When ScTiAl (space group P63/mmc) is calculated with r²SCAN, the field gradient Vzz (Sc) is 0.95 ×10²¹ V/m², the field gradient's asymmetry (Sc) is 0.00, the quadrupole coupling size (Sc) is 5.05 MHz, the highest NQR line (Sc) is 1.08 MHz, the field gradient Vzz (Ti) is 3.11 ×10²¹ V/m² and the field gradient's asymmetry (Ti) is 0.00.